Calculated properties

Within r2SCAN meta-GGA, the (001) surface of UAs2 in P4/nmm, No. 129 is found to have an adsorption energy E_ads of C at the r2SCAN level of 3.87 eV.